- CsRbCdNiF6 in F-43m, NSP calculation: DFT (PBEsol) energy relative to the ferromagnetic start 901.9 meV per Ni atom